First-principles data

With r2SCAN, we obtain for Mn2Co2Al7 [C2/m] an absolute value of eQV_zz/h at the cobalt nucleus of 28.6 MHz and a Co NQR frequency ν_NQR (highest line) of 6.07 MHz. Calculations on RbNaYF5 [C2/c] with r2SCAN yield an absolute value of eQV_zz/h at the sodium nucleus of 1.86 MHz, a Na NQR frequency ν_NQR (highest line) of 0.981 MHz, a principal EFG component Vzz at the Y site of 5.52 ×10²¹ V/m² and a η of the EFG at Y of 0.46.